Calculated properties

Within r2SCAN meta-GGA, MgSe2 [Pnnm] is found to have a cell volume V of 139.3 Å³ and a number of atoms in the cell of 6.